DFT results

[r²SCAN+rVV10] PtBr2F in Immm: width of the transparency window above the lowest plasmon = 1.39 eV, hyperbolic window width ΔE = 1.33 eV, chroma in the L*a*b* color space = 9, lightness in CIE L*a*b* colour space = 72, a* = 7, b* (yellowness/blueness) = 6
[DFT-r2SCAN] Ba2ZnAl3Si4 in P-4m2, treated as non-magnetic: mass per unit volume = 3.90 g/cm^3, crystal binding energy relative to isolated atoms = 3.81 eV atom⁻¹, Fermi-level density of states = 0.32 per eV per atom
[DFT-PBEsol] Mg2NiAgSb2 in P-4m2: K_0 = 78 GPa
[DFT-r2SCAN] K2Pt2In in C2/c: magnetic moment = 0.00 Bohr magnetons per atom
[r²SCAN+rVV10] beta-HfNBr in R-3m: mass per unit volume = 8.23 g/cm^3, crystal binding energy relative to isolated atoms = 6.27 eV atom⁻¹
[DFT-r2SCAN] Rb2Li5B7O14 in Ama2: E_form = -2.53 eV atom⁻¹
[DFT-r2SCAN] Li2NiRu3Si2 in R3m: mass per unit volume = 7.74 g/cm^3, crystal binding energy relative to isolated atoms = 4.91 eV atom⁻¹, Fermi-level density of states = 0.784 per eV per atom
[DFT-PBE] rock-salt ScP: ν_VRH = 0.230, isotropic aggregate V_P = 7.426 km/s, shear sound speed (polycrystalline) = 4.396 km/s, Debye temperature Θ_D from the average sound velocity = 545.4 K